According to r²SCAN, Ti₃Ga₂Al (Cmmm) has a 3d-projected electron count per Ti site in the occupied bands of 3.0, an EF-referenced center of mass of the occupied Ti 3d partial DOS of -1.45 eV, a 4s-projected electron count per Ga site in the occupied bands of 1.1, an EF-referenced center of mass of the occupied Ga 4s partial DOS of -6.98 eV, a 4p-projected electron count per Ga site in the occupied bands of 2.5 and an EF-referenced center of mass of the occupied Ga 4p partial DOS of -3.14 eV.
According to r²SCAN, LaMg₄Ge₂ (P4₂/mnm) has a 5d-projected electron count per La site in the occupied bands of 2.4, an EF-referenced center of mass of the occupied La 5d partial DOS of -2.16 eV, a 4f-projected electron count per La site in the occupied bands of 0.2, an EF-referenced center of mass of the occupied La 4f partial DOS of -1.59 eV, a 4s-projected electron count per Ge site in the occupied bands of 1.6 and an EF-referenced center of mass of the occupied Ge 4s partial DOS of -8.77 eV.
According to r²SCAN, YPt₂Al₉ (I4₁/amd) has a 4d-projected electron count per Y site in the occupied bands of 2.1, an EF-referenced center of mass of the occupied Y 4d partial DOS of -2.58 eV, a 5d-projected electron count per Pt site in the occupied bands of 9.0, an EF-referenced center of mass of the occupied Pt 5d partial DOS of -5.08 eV, a 3p-projected electron count per Al site in the occupied bands of 2.2 and an EF-referenced center of mass of the occupied Al 3p partial DOS of -4.61 eV.
At the r²SCAN level, La₄FeOS₆ (Cm) shows a 5d-projected electron count per La site in the occupied bands of 1.5, an occupied La 5d band centre relative to the VBM of -3.33 eV, a 4f-projected electron count per La site in the occupied bands of 0.2, an occupied La 4f band centre relative to the VBM of -2.41 eV, a 3d-projected electron count per Fe site in the occupied bands of 6.4 and an occupied Fe 3d band centre relative to the VBM of -3.53 eV.
At the r²SCAN+rVV10 level, Tl₃Bi₃PaSe₈ (R3̄m) shows a 6s-projected electron count per Tl site in the occupied bands of 1.9, an occupied Tl 6s band centre relative to the VBM of -5.48 eV, a 6p-projected electron count per Tl site in the occupied bands of 1.0, a 6s-projected electron count per Bi site in the occupied bands of 2.0, an occupied Bi 6s band centre relative to the VBM of -11.23 eV and a 6p-projected electron count per Bi site in the occupied bands of 2.3.
According to r²SCAN+rVV10, ScSb₃Te₆ (R3̄m) has a 3d-projected electron count per Sc site in the occupied bands of 1.6, an occupied Sc 3d band centre relative to the VBM of -2.17 eV, a 5s-projected electron count per Sb site in the occupied bands of 1.9, an occupied Sb 5s band centre relative to the VBM of -8.78 eV, a 5p-projected electron count per Sb site in the occupied bands of 2.7 and a 5s-projected electron count per Te site in the occupied bands of 1.9.
According to r²SCAN+U, CrO(SO₄) (Pnma) has a 3d-projected electron count per Cr site in the occupied bands of 4.0, an EF-referenced center of mass of the occupied Cr 3d partial DOS of -3.91 eV, a 3p-projected electron count per S site in the occupied bands of 1.2, an EF-referenced center of mass of the occupied S 3p partial DOS of -7.83 eV, a 2p-projected electron count per O site in the occupied bands of 4.8 and an EF-referenced center of mass of the occupied O 2p partial DOS of -4.33 eV.
At the r²SCAN+rVV10 level, AlTe (R3m) shows a 3p-projected electron count per Al site in the occupied bands of 1.9, a 5s-projected electron count per Te site in the occupied bands of 1.7, an occupied Te 5s band centre relative to the VBM of -11.56 eV, a 5p-projected electron count per Te site in the occupied bands of 4.3 and an occupied Te 5p band centre relative to the VBM of -3.07 eV.